Simulation summary

We ran DFT (LDA) on B4BiAsSb2 [Amm2] ((001) in-plane biaxial strain of +0.8%) and found that its calculated bandgap is 0.44 eV.

We ran DFT-r2SCAN on RbPrHP3O10 [P-1] and found that its electron effective mass at 7° from the normal to the ab plane is 0.53 m_0, its effective mass of electrons at an angle of 7° to the crystallographic b axis is 0.54 m_0 and its electron effective mass m_e* at 6° from a is 0.62 m_0.

We ran DFT-r2SCAN on BaMnSc2S5 [P21/m] and found that its magnetic moment per atom is 0.00 Bohr magnetons per atom.

When conduction electrons in Ag2SnTeS2 [Imm2] is calculated with r2SCAN + spin-orbit coupling (remark: The undoped crystal's own electrons and holes change the coefficient by 10 μV/K or more up to 10¹⁸ per cm³ at 600 K and up to 10¹⁹ at 900 K, and the second set's often at heavier doping and lower temperature too. Those values hang on the gap, and on giving electrons and holes the same relaxation time. r2SCAN usually makes a gap too narrow. HSE06 gives these bands a gap of 0.94 eV), the thermopower at 900 K for a doping level of 1e+18 cm⁻³ is -162 μV/K, the thermopower at 900 K for a doping level of 1e+19 cm⁻³ is -201 μV/K and the thermopower at 900 K for a doping level of 1e+20 cm⁻³ is -140 μV/K.